Crystal; Symmetry; Theory; Result
La4S3Te2; Cmce; r2SCAN+rVV10; "main component V_zz of the EFG tensor at Te 7.72 ×10²¹ V/m²; quadrupole asymmetry parameter for tellurium 0.66"
Cu2O4Pt; C2/m; r2SCAN+U; "main component V_zz of the EFG tensor at Cu 17.2 ×10²¹ V/m²; quadrupole asymmetry parameter for copper 0.26; size of the Cu NMR quadrupolar coupling C_Q 91.3 MHz; highest Cu NQR frequency 46.2 MHz"
ErPdTl; P-62m; r²SCAN; "main component V_zz of the EFG tensor at Tl -20.5 ×10²¹ V/m²; quadrupole asymmetry parameter for thallium 0.58"
F6LiNa2Ti; P21/c; r2SCAN+U; "main component V_zz of the EFG tensor at Na -0.64 ×10²¹ V/m²; quadrupole asymmetry parameter for sodium 0.66; size of the Na NMR quadrupolar coupling C_Q 1.62 MHz; highest Na NQR frequency 0.866 MHz; main component V_zz of the EFG tensor at Li 0.065 ×10²¹ V/m²; quadrupole asymmetry parameter for lithium 0.49"
C18H24N4O8S2; P-1; r2SCAN+rVV10; "main component V_zz of the EFG tensor at S 1.33 ×10²¹ V/m²; quadrupole asymmetry parameter for sulfur 0.17; size of the S NMR quadrupolar coupling C_Q 2.23 MHz; highest S NQR frequency 1.12 MHz"
IrOSc3; R-3c; r²SCAN; "main component V_zz of the EFG tensor at Sc 1.28 ×10²¹ V/m²; quadrupole asymmetry parameter for scandium 0.74; size of the Sc NMR quadrupolar coupling C_Q 6.79 MHz; highest Sc NQR frequency 1.37 MHz; main component V_zz of the EFG tensor at O -0.28 ×10²¹ V/m²; quadrupole asymmetry parameter for oxygen 0.00"
BaCl6Pb2; P-31m; r2SCAN+rVV10; "main component V_zz of the EFG tensor at Ba 2.81 ×10²¹ V/m²; quadrupole asymmetry parameter for barium 0.00; size of the Ba NMR quadrupolar coupling C_Q 16.0 MHz; highest Ba NQR frequency 8.02 MHz; main component V_zz of the EFG tensor at Pb 3.66 ×10²¹ V/m²; quadrupole asymmetry parameter for lead 0.00"
C3MoSc3; Cmcm; r²SCAN; "main component V_zz of the EFG tensor at Mo -26.6 ×10²¹ V/m²; quadrupole asymmetry parameter for molybdenum 0.71; size of the Mo NMR quadrupolar coupling C_Q 14.2 MHz; highest Mo NQR frequency 3.93 MHz"
GaLiO8Rh4; F-43m; r²SCAN; "main component V_zz of the EFG tensor at Li 0.00 ×10²¹ V/m²; main component V_zz of the EFG tensor at Ga 0.00 ×10²¹ V/m²; main component V_zz of the EFG tensor at Rh -2.80 ×10²¹ V/m²; quadrupole asymmetry parameter for rhodium 0.00"
Ni5Sn5TaTi4; R3m; r²SCAN; "main component V_zz of the EFG tensor at Ta -3.69 ×10²¹ V/m²; quadrupole asymmetry parameter for tantalum 0.00; size of the Ta NMR quadrupolar coupling C_Q 283 MHz; highest Ta NQR frequency 60.6 MHz"
AgGeF6; P-1; r²SCAN; "main component V_zz of the EFG tensor at Ag -23.9 ×10²¹ V/m²; quadrupole asymmetry parameter for silver 0.07; main component V_zz of the EFG tensor at Ge -7.86 ×10²¹ V/m²; quadrupole asymmetry parameter for germanium 0.06; size of the Ge NMR quadrupolar coupling C_Q 37.2 MHz; highest Ge NQR frequency 6.21 MHz"
C5H5CuN6O; P21/c; r2SCAN+rVV10; "main component V_zz of the EFG tensor at Cu 4.31 ×10²¹ V/m²; quadrupole asymmetry parameter for copper 0.08; size of the Cu NMR quadrupolar coupling C_Q 22.9 MHz; highest Cu NQR frequency 11.5 MHz; main component V_zz of the EFG tensor at O -13.8 ×10²¹ V/m²; quadrupole asymmetry parameter for oxygen 0.46"